According to DFT-r2SCAN, tetragonal Ba7Bi8O24 (I-4) has an absolute reflectance anisotropy between polarizations at 633 nm of 0 points, an imaginary part of the interband dielectric function averaged over 800–2500 nm of 10.3, a volume-normalized absorption cross-section of a small spherical particle in water, averaged over λ = 700–1350 nm of 26.7 μm² per μm³ and a volume-normalized absorption cross-section of a small spherical particle in water, averaged over λ = 400–700 nm of 10.8 μm² per μm³.
At the DFT-r2SCAN level, In6SnO7(OH)7 (P1) (wavelength: 633, thickness: 10) shows an absolute reflectance anisotropy between polarizations at 633 nm of 2 points, a volume-normalized absorption cross-section of a small spherical particle in water, averaged over λ = 400–700 nm of 0.8 μm² per μm³, a volume-normalized absorption cross-section of a small spherical particle in water, averaged over λ = 700–1350 nm of 24.7 μm² per μm³ and an imaginary part of the interband dielectric function averaged over 800–2500 nm of 0.6.
According to DFT-PBEsol, half-Heusler MgPtSn (wavelength: 633, thickness: 10) has an absolute reflectance anisotropy between polarizations at 633 nm of 0 points, a volume-normalized absorption cross-section of a small spherical particle in water, averaged over λ = 400–700 nm of 35.5 μm² per μm³, a volume-normalized absorption cross-section of a small spherical particle in water, averaged over λ = 700–1350 nm of 2.2 μm² per μm³ and an imaginary part of the interband dielectric function averaged over 800–2500 nm of 22.1.